formula & symmetry & case & measured & functional & calculated bandgap energy [eV] \\
\hline
La5Y7 & C2/m & - & - & r2SCAN meta-GGA & 0.00 \\
C$_{6}$H$_{18}$N$_{8}$O$_{6}$S$_{2}$ & #2 & - & - & HSE06 hybrid DFT & 4.24 \\
Cd1 P1 Rb1 & #129 & - & - & GGA-PBEsol & 0.50 \\
double perovskite Sr$_{2}$ScSbO$_{6}$ & #14 & - & - & HSE06 hybrid DFT & 5.71 \\
diamond cubic Si & Fd-3m & - & band gap = 1.12 eV (diamond structure) & GW (G0W0 from PBE) & 1.15 \\
Co1 Ni1 Sb4 V2 & #164 & (0001) plane strained biaxially by +0.75% & - & GGA-PBEsol & 0.00 \\
NaLaNiCuAs2 & P-6m2 & - & - & GGA-PBEsol & 0.00 \\
zinc metatitanate (ZnTiO$_{3}$) & #2 & (001) plane strained biaxially by -1% & unstrained ZnTiO3 (R-3): band gap = 3.06 eV & HSE06 hybrid DFT & 4.98 \\